Q: What does r²SCAN+rVV10 give for tetragonal rubidium hexaiodotellurate?
A: The occupied I 5p band center relative to the valence band maximum is -1.37 eV.

As measured, Mo (Im-3m) has a shear modulus of 122 GPa (298 K) and a Young's modulus of 330 GPa (annealed). As measured, Mo (bcc, Im-3m) has a Poisson's ratio of 0.293, a density of 10300 kg/m³, or 10.3 g/cm³ and a bulk modulus of 261.2 GPa (polycrystal, 298 K).
Task: estimate the r2SCAN result for A15 molybdenum.
Answer: elastic shear modulus 104 GPa, E-modulus 276 GPa, Poisson's ratio 0.33, volumetric mass density 10 g/cc, bulk modulus of elasticity 268 GPa and Ranganathan–Ostoja-Starzewski anisotropy index 1.2

Q: What does r2SCAN give for BiSc<sub>6</sub>Se<sub>4</sub> in Cmcm?
A: The average volume per atom is 21.7 Å^3/atom.

Q: What does r²SCAN+rVV10 with HSE06 band edges give for monoclinic TiS<sub>3</sub>(10-1) on cubic InSb(110)?
A: The ΔE<sub>v</sub> (film relative to the substrate) is -0.65 eV and the ΔE<sub>c</sub> (film relative to the substrate) is 0.34 eV.

Task: estimate the HSE06 + spin-orbit coupling result for hole carriers in K<sub>2</sub>NaTlF<sub>6</sub> in Fm-3m (remark: The holes are so heavy that they may hop rather than move in bands, which the calculation assumes).
Answer: S at carrier concentration 1e+18 cm⁻³ and T = 900 K 926 μV/K, S at carrier concentration 1e+19 cm⁻³ and T = 900 K 727 μV/K, S at carrier concentration 1e+20 cm⁻³ and T = 900 K 529 μV/K and S at carrier concentration 1e+21 cm⁻³ and T = 900 K 329 μV/K

Task: estimate the r2SCAN result for Ga<sub>2</sub>Sn in Fd-3m.
Answer: interband ε<sub>2</sub> at 0.5 eV 217, interband ε<sub>2</sub> at 0.75 eV 159, interband ε<sub>2</sub> at 1 eV 88, interband ε<sub>2</sub> at 1.25 eV 56, interband ε<sub>2</sub> at 1.5 eV 35 and interband ε<sub>2</sub> at 2 eV 15

Task: estimate the HSE06 result for Lu<sub>6</sub>CdSnO<sub>12</sub> in Pcca.
Answer: theoretical E<sub>gap</sub> 4.01 eV

Task: estimate the r2SCAN result for Y<sub>3</sub>BC<sub>3</sub> in Cmcm.
Answer: Bader volume averaged over Y sites 14.3 Å^3, Bader volume averaged over B sites 4.9 Å^3 and Bader volume averaged over C sites 19.4 Å^3